Simulation summary

Formula	Space group	Functional	Result
Ce3CdAlS7	P63	r²SCAN	shear modulus μ 26.9 GPa; Young's modulus of elasticity 67.7 GPa; ν 0.26; ρ_calc 4.71 g/cc; incompressibility K 43.9 GPa; universal anisotropy 1.4
Ca2BN2Cl	Pnma	r²SCAN	shear modulus μ 28 GPa; Young's modulus of elasticity 73 GPa
Pd4Cu5Al	No. 2	r²SCAN	shear modulus μ 54.5 GPa; Young's modulus of elasticity 148 GPa; ν 0.36; ρ_calc 9.80 g/cc; incompressibility K 171 GPa; universal anisotropy 3.1
La2RhIrGe4	No. 38	r²SCAN	shear modulus μ 43.6 GPa; Young's modulus of elasticity 116 GPa; ν 0.32; ρ_calc 8.63 g/cc; incompressibility K 109 GPa; universal anisotropy 0.27
Rb2K2CdAs2	No. 166	r²SCAN+rVV10	shear modulus μ 6.7 GPa; Young's modulus of elasticity 17.7 GPa; ν 0.32; ρ_calc 3.04 g/cc; incompressibility K 16.1 GPa; universal anisotropy 1.6
Dy2SnS5	Pbam	r²SCAN	shear modulus μ 49.2 GPa; Young's modulus of elasticity 124 GPa; ν 0.26; ρ_calc 6.04 g/cc; incompressibility K 85.1 GPa; universal anisotropy 0.11
Ba2PtH6	No. 64	r²SCAN	shear modulus μ 22.0 GPa; Young's modulus of elasticity 55.6 GPa; ν 0.26; ρ_calc 6.07 g/cc; incompressibility K 38.9 GPa; universal anisotropy 0.23
ZrPdIn	No. 194	r²SCAN	shear modulus μ 45.4 GPa; Young's modulus of elasticity 122 GPa; ν 0.34; ρ_calc 9.12 g/cc; incompressibility K 125 GPa; universal anisotropy 0.71
CaFeIrSi2	No. 119	r²SCAN	shear modulus μ 69.5 GPa; Young's modulus of elasticity 175 GPa; ν 0.26; ρ_calc 7.04 g/cc; incompressibility K 123 GPa; universal anisotropy 0.32
C18H14Cl4N2O6	No. 2	r²SCAN+rVV10	shear modulus μ 6.7 GPa; Young's modulus of elasticity 17.9 GPa; ν 0.35; ρ_calc 1.74 g/cc; incompressibility K 14.6 GPa; universal anisotropy 14
Zr3PdPt2In2Al	No. 38	r²SCAN	shear modulus μ 67.2 GPa; Young's modulus of elasticity 175 GPa; ν 0.30; ρ_calc 10 g/cc; incompressibility K 146 GPa; universal anisotropy 0.54
MgMnCl6	No. 5	r²SCAN+U+rVV10	shear modulus μ 10.5 GPa; Young's modulus of elasticity 26.7 GPa; ν 0.27; ρ_calc 2.63 g/cc; incompressibility K 17.5 GPa; universal anisotropy 2.6
Zr2Ir6B	Fm-3m	r²SCAN	shear modulus μ 154 GPa; Young's modulus of elasticity 392 GPa; ν 0.28; ρ_calc 17 g/cc; incompressibility K 292 GPa; universal anisotropy 0.02
AgRu2(P2O7)2	P-1	r²SCAN	shear modulus μ 34.5 GPa; Young's modulus of elasticity 89.8 GPa; ν 0.30; ρ_calc 4.23 g/cc; incompressibility K 61.1 GPa; universal anisotropy 4.2
KCrV2O7	P2/c	r²SCAN+U	shear modulus μ 43.4 GPa; Young's modulus of elasticity 108 GPa; ν 0.25; ρ_calc 3.84 g/cc; incompressibility K 59.2 GPa; universal anisotropy 2.4
LaPdAg2In4	No. 166	r²SCAN	shear modulus μ 21.6 GPa; Young's modulus of elasticity 59.0 GPa; ν 0.37; ρ_calc 8.49 g/cc; incompressibility K 70.7 GPa; universal anisotropy 3.0